Computed values

Task: estimate the DFT (r2SCAN) result for Mn₈Mo₃Nb [P3m1, trigonal].
Answer: average volume of niobium atoms by Bader partitioning 15.1 Å^3, average volume of molybdenum atoms by Bader partitioning 17.1 Å^3 and average volume of manganese atoms by Bader partitioning 12.6 Å^3

Task: estimate the hybrid DFT (HSE06) result for sulfur-site selenium in Zn₃Rb₂S₄ [Ibam, orthorhombic] (substituted fraction x = 1/16).
Answer: substitution energy 0.15 eV

Task: estimate the DFT (r2SCAN) result for PdLa₄ [I4/m, tetragonal].
Answer: V/N 33.0 Å³ per atom

Task: estimate the r2SCAN+U shifted to the HSE06 gap result for VSr₂BaF₈ [P2/m, monoclinic].
Answer: refractive index at 589 nm at 38° to the c axis 1.51, refractive index at 589 nm in a direction 43° from the a axis 1.52 and nb(589 nm) 1.52